Simulation summary

When HfZrN2 (space group P-6m2) is calculated with PBE, the volume of the conventional unit cell is 47.77 Å³, the number of formula units Z is 1 and the volume per atom is 11.94 Å³.
We ran r2SCAN+rVV10 on AgLiSe2 (space group P2_1/c) and found that its volume of the conventional unit cell (Z = 4) is 329.3 Å³ and its volume per atom is 20.58 Å³.
We ran LDA on TiTaSi2 (space group Pmmm) and found that its volume of the conventional unit cell is 58.30 Å³ and its number of formula units Z is 1.
We ran r²SCAN on NdDyBiO4Br (space group P4mm) and found that its volume of the conventional unit cell is 143.6 Å³ and its number of formula units Z is 1.
When Na3KC18F2 (space group P6/mmm) is calculated with r²SCAN, the volume of the conventional unit cell is 267.8 Å³, the number of formula units Z is 1 and the volume per atom is 11.16 Å³.
We ran PBEsol on Hf3CN2 (space group P6_322) and found that its volume of the conventional unit cell is 139.7 Å³, its number of formula units Z is 2 and its volume per atom is 11.64 Å³.
We ran rigid-ion Morse (force field) on Sc4Ba3O9 (space group R-3) and found that its volume of the conventional unit cell (hexagonal axes, 48 atoms) is 699.9 Å³.
We ran mBEEF on ZrWNbC3 (space group P3m1) and found that its volume of the conventional unit cell (Z = 1) is 67.50 Å³.
We ran LDA on Ga3NAs2 (space group I-4m2) and found that its volume of the conventional unit cell (Z = 2) is 217.1 Å³ and its volume per atom is 18.09 Å³.
We ran r2SCAN+rVV10 on Al4PdRhFe2 (space group R-3m) and found that its volume of the conventional unit cell (hexagonal axes) is 305.5 Å³, its number of formula units Z is 3 and its volume per atom is 12.73 Å³.
We ran r2SCAN+D3(BJ) on HgZn5Se6 (space group P1) and found that its volume of the conventional unit cell (12 atoms) is 253.5 Å³.
When Be4CuIr (space group F-43m) is calculated with r²SCAN, the volume of the conventional unit cell (24 atoms) is 221.5 Å³ and the volume per atom is 9.230 Å³.